DFT results

crystal  space group  functional  remark  result  experiment
Y4GaSe3  No. 63  r²SCAN  -  density 5.75 g/cm³; energy above competing phases 47 meV/atom; cohesive energy 5.08 eV/atom; states at Fermi level 0.48 per eV per atom  -
Ag2Zn7  No. 63  r²SCAN  -  density 8.45 g/cm³; energy above competing phases -2 meV/atom; cohesive energy 1.82 eV/atom; states at Fermi level 0.19 per eV per atom  -
Cs8Mg3Cd(SeO4)8·24H2O  P-1  r²SCAN  -  density 3.03 g/cm³; energy above competing phases -2 meV/atom; cohesive energy 3.70 eV/atom  -
YIrCu  No. 74  MS2  -  density 11.40 g/cm³; states at Fermi level 0.52 per eV per atom  -
ZnGeN2  No. 26  r²SCAN  -  density 6.06 g/cm³; energy above competing phases 26 meV/atom; cohesive energy 4.02 eV/atom  -
Ba3Ta2O8  No. 88  r²SCAN  -  density 7.23 g/cm³; energy above competing phases 121 meV/atom; cohesive energy 6.60 eV/atom  -
KNdPdO3  No. 12  r²SCAN  -  density 5.99 g/cm³; energy above competing phases -12 meV/atom  -
NaY3Se4  Pm-3m  r²SCAN  -  density 5.24 g/cm³; energy above competing phases 4 meV/atom; cohesive energy 4.95 eV/atom; states at Fermi level 0.24 per eV per atom  -
Cu2Ge2O5  P2/m  r²SCAN  -  density 6.07 g/cm³; energy above competing phases 62 meV/atom; cohesive energy 4.63 eV/atom  -
Ba3ZnO  No. 63  r²SCAN  -  density 5.02 g/cm³; energy above competing phases 112 meV/atom; cohesive energy 3.17 eV/atom; states at Fermi level 0.45 per eV per atom  -
amorphous Ti0.6Al0.4Ox  -  r2SCAN+rVV10  a learned potential made the glass  density 3.63 g/cm³  -
C15H13Cl4N3Zn  No. 44  r2SCAN+rVV10  -  density 1.69 g/cm³  -
ZnMoN2  No. 186  r²SCAN  -  density 7.49 g/cm³; energy above competing phases 8 meV/atom; cohesive energy 4.60 eV/atom  -
Cu3ZrO4  P21/c  r²SCAN  -  density 6.09 g/cm³; energy above competing phases 82 meV/atom; cohesive energy 5.30 eV/atom; states at Fermi level 0.09 per eV per atom  -
scheelite-type KTcO4  -  r²SCAN  -  density 3.31 g/cm³; energy above competing phases -157 meV/atom; cohesive energy 4.93 eV/atom  -
Pb3SnTe4  No. 160  r2SCAN+rVV10  -  density 7.68 g/cm³; energy above competing phases 4 meV/atom; cohesive energy 3.28 eV/atom  -
ErYAl2O6  No. 26  r²SCAN  -  density 6.69 g/cm³; energy above competing phases 1 meV/atom  -
NiSiO4  No. 8  r2SCAN+U  -  density 3.38 g/cm³; energy above competing phases 17 meV/atom  -
Ba3As  No. 166  r2SCAN+rVV10  -  density 3.61 g/cm³  -
Li6SbTe2  No. 164  r2SCAN+D4  -  density 3.40 g/cm³; energy above competing phases 82 meV/atom; states at Fermi level 0.21 per eV per atom  -
Sn3Pb3C4Ge2  No. 25  r²SCAN  -  density 7.624 g/cm³; mean distance to the nearest neighbour 2.357 Å; lattice constant a 3.849 Å; lattice constant b 3.937 Å; lattice constant c 16.83 Å; mean distance from the Pb site to its first shell of neighbours 2.345 Å  -
amorphous Ge–Sb–Te–Se (40 at.% Ge, 26 at.% Sb, 14 at.% Te and 20 at.% Se)  -  r2SCAN+rVV10  a learned potential made the glass  density 5.40 g/cm³  -
Cu12RuO4(PO4)3  No. 8  r²SCAN  -  density 5.53 g/cm³; energy above competing phases 137 meV/atom; cohesive energy 4.48 eV/atom  -
RaMg2(AsO4)2  R-3  r²SCAN  -  density 5.22 g/cm³; energy above competing phases -36 meV/atom; cohesive energy 4.91 eV/atom  -
Ru2NbGe  No. 225  GGA-PBEsol  -  density 10.58 g/cm³; energy above competing phases 91 meV/atom; states at Fermi level 1.49 per eV per atom  -
Be5Al6O14  P1  r²SCAN  -  density 3.47 g/cm³; energy above competing phases 168 meV/atom; cohesive energy 6.24 eV/atom  -
ZnGa(CN2)N  No. 113  r2SCAN+rVV10  -  density 4.31 g/cm³; energy above competing phases 46 meV/atom; cohesive energy 4.77 eV/atom  -
TlSnAs2  No. 166  r²SCAN  -  density 8.01 g/cm³; energy above competing phases 94 meV/atom; cohesive energy 2.75 eV/atom; states at Fermi level 0.41 per eV per atom  -
2H-MoSe2  -  r2SCAN+rVV10  -  density 6.81 g/cm³; energy above competing phases -241 meV/atom; cohesive energy 4.56 eV/atom  density 6.9 g/cm³ (2H), cohesive energy 4.55 eV per atom (heats of formation)
SbCN2S2F6  No. 2  r2SCAN+rVV10  -  density 3.17 g/cm³; energy above competing phases 103 meV/atom; cohesive energy 3.98 eV/atom  -
double perovskite Ca2ScTaO6  -  r2SCAN+U+rVV10  -  density 5.52 g/cm³  -
NbTi2Mo  No. 225  r²SCAN  -  density 7.182 g/cm³; mean distance to the nearest neighbour 2.775 Å; lattice constant a 6.409 Å; mean distance from the Ti site to its 8 nearest neighbours 2.775 Å  -